First-principles data

Co3GaTi2(10-10) surface in P-3m1, #164, TiCo2Ga termination above Ti2Co2 by r2SCAN → γ_surf 2.65 J/m^2
YGeI in P-3m1, (0001) surface by r2SCAN → γ_surf 0.02 J/m^2
HfSe3Sr(001) surface in Cmcm, #63 by r²SCAN+rVV10 → γ_surf 0.75 J/m^2
Ba2ZnSe3 in Pnma, (111) surface by r²SCAN+rVV10 → γ_surf 0.64 J/m^2
Mn6Sn6Tm(0001) surface in P6/mmm, #191 by r2SCAN → γ_surf 0.83 J/m^2
CaO4Ti2(110) surface in Cmcm, #63 by r2SCAN → γ_surf 1.37 J/m^2
berthierite (FeS4Sb2) in Pnma, #62, (102) facet, Sb termination above S by r2SCAN → γ_surf 0.23 J/m^2
EuH2(001) surface in Pnma, #62, 10.4 Å slab by r2SCAN (remark: doubtful: it includes the strain energy of another functional's geometry) → γ_surf 0.82 J/m^2
Ag7Cu2(001) surface in P-1, #2, 12.0 Å slab by LDA (remark: doubtful: it includes the strain energy of another functional's geometry) → γ_surf 1.70 J/m^2
Pt4Pd3 in Immm, (010) surface, 7.8 Å film by EAM (force field) → γ_surf 2.02 J/m^2
ZnPCl in P63/mmc, (21-30) surface by r2SCAN (remark: may be polar) → γ_surf 0.47 J/m^2
B2CoTa(101) surface in Pnma, #62, 2 Co termination above 2 B by r2SCAN → γ_surf 3.44 J/m^2
α-cristobalite GaO4P(011) surface by r2SCAN → γ_surf 0.92 J/m^2
MgSb2 in I4122, (310) surface by r²SCAN+rVV10 (remark: perhaps lowered by a distortion) → γ_surf 0.61 J/m^2
FeNi3 in P63/mmc, (0001) surface, ending in FeNi3 over FeNi3 by r2SCAN → γ_surf 2.20 J/m^2
Si4Y5(112) surface in P4_12_12, #92 by r2SCAN → γ_surf 1.33 J/m^2